We ran r2SCAN+rVV10 on SrEr2Se4 (No. 62) and found that its Bader volume averaged over Sr sites is 19.4 Å³, its Bader volume averaged over Er sites is 15.5 Å³ and its Bader volume averaged over Se sites is 34.3 Å³.
When Ni5Se8 (No. 216) is calculated with r2SCAN, the Bader volume averaged over Ni sites is 11.1 Å³ and the Bader volume averaged over Se sites is 23.3 Å³.
We ran r2SCAN on LuAlO3 (No. 74) and found that its Bader volume averaged over Lu sites is 11.6 Å³, its Bader volume averaged over Al sites is 3.0 Å³ and its Bader volume averaged over O sites is 11.7 Å³.
We ran r2SCAN on BaUO4 (No. 57) and found that its Bader volume averaged over Ba sites is 23.6 Å³, its Bader volume averaged over U sites is 14.5 Å³ and its Bader volume averaged over O sites is 14.8 Å³.